Calculated properties

crystal  space group  theory  ωp [eV]  Fermi-surface rms average of vF [×10⁵ m/s]  bulk resistivity × electron mean free path [×10⁻¹⁶ Ω m²]  smallest intraband plasma frequency [eV]  Drude plasma energy (maximum over directions) [eV]  ρλ product along the best axis [×10⁻¹⁶ Ω m²]
Y₂Au₆In  P3̄m1, trigonal  r2SCAN  4.66  6.85  16.8  4.12  4.91  15.9